With HSE06+D3(BJ), we obtain for LuScCCl2 in P2/m, No. 10 an electron band mass of 0.55 m₀.
With DFT (r2SCAN), we obtain for Hf4NbAl3 in P4/mmm, No. 123 a DOS at EF with SOC of 0.27 per eV per atom and a SOC-corrected cohesive energy of 5.47 eV atom⁻¹.
With HSE06+D3(BJ), we obtain for Sb_Ta in Hf2TaS4Te2 in P3m1, No. 156 (substituted fraction x = 1/4) an electronic DOS in a window of about ±0.4 eV centered on the Fermi energy of 0.227 states/eV per atom.
Calculations on the orthorhombic lanthanum yttrium oxide (010) surface in Pnma, No. 62 with DFT (r2SCAN) yield a surface energy γ of 1.22 J m⁻².
Calculations on PtRhS4 in C2/m with r²SCAN+rVV10 yield an avg. Bader charge (Pt) of 0.51 e, an avg. Bader charge (Rh) of 0.60 e and an avg. Bader charge (S) of -0.28 e.
Calculations on MoCo2 in Cmcm with PBEsol+SOC yield an electronic DOS in a window of about ±0.2 eV centered on the Fermi energy of 1.135 states/eV per atom.
Calculations on ordered Zr0.5Ti0.5As in P6_3mc, No. 186 with DFT (r2SCAN) yield a reflectance at a wavelength of 450 nm of 41 %, a reflectance at a wavelength of 550 nm of 46 %, a reflectance at a wavelength of 633 nm of 50 % and a reflectance at a wavelength of 650 nm of 52 %.
With hybrid DFT (HSE06), we obtain for TlNp(SO4)2 in C2/m a calculated VBM–CBM gap of 3.86 eV.
Calculations on FeNi8 in I4/mmm, No. 139 with DFT (r2SCAN) yield a net magnetic moment μ of 0.96 Bohr magnetons per atom.
With r²SCAN shifted to the HSE06 gap, we obtain for KAgSO4 in P6_3, No. 173 an ordinary-ray index of refraction at a wavelength of 589 nm of 1.62 and a RI at 589 nm (along c) of 1.61.
Calculations on interstitial Ag in AgAuCl4 in C2/c (in equilibrium with the phases into which the crystal would decompose) with r²SCAN+rVV10 with HSE06 band edges (remark: further charges may be stable) yield a formation energy with the Fermi level at midgap of 0.33 eV.
With DFT (r2SCAN), we obtain for the fcc calcium (111) surface in Fm-3m, No. 225 (Ca-terminated, with Ca beneath) a surface energy γ of 0.50 J m⁻².